Q: What does optB86b-vdW give for ordered GaSi$_{0.5}$Ge$_{0.5}$Te (space group Cm, #8) (remark: doubtful: it includes the strain energy of another functional's geometry)?
A: The GaGeTe–GaSiTe mixing energy (R$\bar{3}$m endmembers as reference) is 5.352 meV atom⁻¹.